[r²SCAN + spin-orbit coupling] barium metaniobate (BaNb₂O₆) in Pbam, No. 55, free holes: Seebeck coefficient α for a doping density of 1e+18/cm³ at 300 K = 668 μV/K, Seebeck coefficient α for a doping density of 1e+19/cm³ at 300 K = 470 μV/K, Seebeck coefficient α for a doping density of 1e+20/cm³ at 300 K = 281 μV/K, Seebeck coefficient α for a doping density of 1e+21/cm³ at 300 K = 115 μV/K
[r2SCAN meta-GGA] AlLaS₃ in Pnma, No. 62: shear modulus = 48 GPa, Young's modulus E = 121 GPa
[r²SCAN+rVV10] GaHgTlCl₄ in C2/m, No. 12: Vzz at the Tl nucleus = -6.37 ×10²¹ V/m², asymmetry parameter of the electric field gradient at Tl = 0.57, Vzz at the Ga nucleus = 1.25 ×10²¹ V/m², asymmetry parameter of the electric field gradient at Ga = 0.89, magnitude of e²qQ/h at the Ga site = 5.15 MHz, highest NQR transition frequency for Ga = 2.90 MHz
[HSE06 hybrid DFT] SrCaO2 in I41/amd, (100) surface, ending in SrCaO2 over SrCaO2, from the bulk band edges: surface electron affinity (EA) = -0.37 eV